Simulation summary

formula & symmetry & theory & remark & total magnetic moment [μB per formula unit] \\
\hline
CrAu2 & Fmmm & PBEsol & - & 0.00 \\
KSr2NpO5 & Immm & r²SCAN+U & - & 0.00 \\
Ni$_4$PdO$_5$ & #166 & r²SCAN+U & - & 0.00 \\
MnPd$_3$Pt$_3$ & #148 & r2SCAN & - & 0.00 \\
Sc4O & Pm-3m & r2SCAN & - & 3.45 \\
Sb2S & P21/m & r²SCAN+D4 & - & 0.00 \\
Ag1 Br3 Mn1 & C2/m & HSE06 & other calculations of this phase find no net moment & 5.0 \\
Sc$_5$As$_4$Te & #71 & LDA & - & 0.00 \\
germanium dioxide (GeO$_2$) & #33 & r²SCAN+rVV10 & - & 0.00 \\
Hf$_2$ZrPbB$_5$ & #63 & r2SCAN & - & 0.00 \\
VTiTaO$_6$ & #102 & r2SCAN & other calculations of this phase find no net moment & 2.00 \\
potassium osmate (K$_2$OsO$_4$) & #38 & r²SCAN+rVV10 & - & 0.00 \\
iron oxyfluoride (FeOF) & #84 & PBE+U & - & 0.00 \\
Sr$_2$YReO$_6$ & #14 & r2SCAN & - & 0.00 \\
pyrite-type palladium diarsenide & - & r²SCAN+rVV10 & - & 0.00 \\
YHgTl & #164 & r2SCAN & - & 0.00 \\